Task: estimate the LDA result for tetragonal Nd4InSbS9 (P43212).
Answer: formation energy -1.59 eV/atom

Q: What does r2SCAN give for orthorhombic Pd6Au5Bi (Immm)?
A: The reflectance (450 nm) is 54 %, the reflectance (550 nm) is 60 %, the reflectance (633 nm) is 64 % and the reflectance (650 nm) is 64 %.

Task: estimate the r²SCAN+rVV10 result for Sn23In9.2Al3.2O64.6 glass (remark: a learned potential made the glass).
Answer: density 6.40 g/cm³

Task: estimate the r²SCAN+rVV10 result for TiC (100) covered by PtGe2 (110).
Answer: work of separation 1.53 J/m², shortest distance across 1.86 Å and contact potential -0.185 eV